{"formula": "Na5H4F", "sg": "C2/m", "xc": "SevenNet-l3i5 (machine-learned potential)", "unit cell volume (20 atoms) [Å³]": 282.9}
{"formula": "NaAgIn2Se4", "sg": "R3m, no. 160", "xc": "r²SCAN+rVV10", "unit cell volume (hexagonal axes) [Å³]": 576.2, "number of atoms in the cell": 24, "volume per atom [Å³]": 24.01}
{"formula": "BaCa2Sb2", "sg": "P-3m1, no. 164", "xc": "r²SCAN+rVV10", "unit cell volume (5 atoms) [Å³]": 192.5}
{"formula": "YCoSi", "sg": "P4/nmm, no. 129", "xc": "HISS", "remark": "doubtful: it relaxed to a cell whose proportions differ from the given one's by over 8%", "unit cell volume [Å³]": 111.5, "number of formula units Z": 2, "volume per atom [Å³]": 18.58}
{"formula": "ordered VSi0.5Ge0.5", "sg": "Pmmm, no. 47", "xc": "PET-OMAD-S (machine-learned potential)", "unit cell volume (4 atoms) [Å³]": 53.11}
{"formula": "CsZnGaF6", "sg": "Imma, no. 74", "xc": "GGA-PBE", "unit cell volume (36 atoms) [Å³]": 581.4}
{"formula": "MgIn2S4", "sg": "R-3m, no. 166", "xc": "rev-vdW-DF2", "unit cell volume (hexagonal axes) [Å³]": 502.4, "number of atoms in the cell": 21}
{"formula": "Sr2CaPBi", "sg": "P4/mmm, no. 123", "xc": "r²SCAN", "unit cell volume [Å³]": 180.2, "number of atoms in the cell": 5}
{"formula": "LaF3", "sg": "P63/mmc, no. 194", "xc": "PBE0", "unit cell volume [Å³]": 110.2, "number of formula units Z": 2}
{"formula": "CaNb2O6", "sg": "C2/m, no. 12", "xc": "BEEF-vdW", "unit cell volume [Å³]": 257.8, "number of atoms in the cell": 18}
{"formula": "TiCu4Al", "sg": "Cmmm, no. 65", "xc": "HSE", "unit cell volume [Å³]": 154.9, "number of formula units Z": 2}
{"formula": "Ti2Nb2WRu3", "sg": "P4mm, no. 99", "xc": "r²SCAN", "unit cell volume (Z = 1) [Å³]": 123.7}
{"formula": "C11b Cr2Al", "sg": "I4/mmm", "xc": "GGA-PBEsol", "unit cell volume (Z = 2) [Å³]": 73.24}
{"formula": "Pt3Cd3Sn2", "sg": "Pmm2, no. 25", "xc": "GGA-PBE", "unit cell volume [Å³]": 161.3, "number of atoms in the cell": 8}
{"formula": "GeC", "sg": "P-6m2, no. 187", "xc": "MS-PBEl", "unit cell volume (2 atoms) [Å³]": 22.37, "volume per atom [Å³]": 11.18}
{"formula": "CaCdI4", "sg": "P2/m, no. 10", "xc": "r²SCAN+rVV10", "unit cell volume [Å³]": 228.0, "number of atoms in the cell": 6, "volume per atom [Å³]": 38.00}
{"formula": "Nb2Mo2CN3", "sg": "Pm, no. 6", "xc": "GGA-PBEsol", "unit cell volume (8 atoms) [Å³]": 82.81, "volume per atom [Å³]": 10.35}
{"formula": "ordered MgS0.2Se0.8", "sg": "Immm, no. 71", "xc": "PET-OMat-S (machine-learned potential)", "unit cell volume [Å³]": 405.6, "number of atoms in the cell": 20}
{"formula": "BeHgS2", "sg": "R3m, no. 160", "xc": "HSE", "unit cell volume (hexagonal axes) [Å³]": 235.7, "number of atoms in the cell": 12}
{"formula": "cubic HgTe", "sg": "F-43m, no. 216", "xc": "LAK", "unit cell volume (Z = 4) [Å³]": 303.8}
{"formula": "LaYPd2O5", "sg": "Pm, no. 6", "xc": "GGA-PBEsol", "unit cell volume [Å³]": 233.4, "number of atoms in the cell": 18}
{"formula": "Ag8SF6", "sg": "R-3", "xc": "HSE", "unit cell volume (hexagonal axes) [Å³]": 752.5, "number of formula units Z": 3}
{"formula": "AgGaSe2O8", "sg": "C2/m", "xc": "GGA-PBEsol", "unit cell volume [Å³]": 322.8, "number of atoms in the cell": 24}
{"formula": "Ba3Ir4Zn4", "sg": "I-43m, no. 217", "xc": "r²SCAN", "unit cell volume [Å³]": 493.2, "number of atoms in the cell": 22}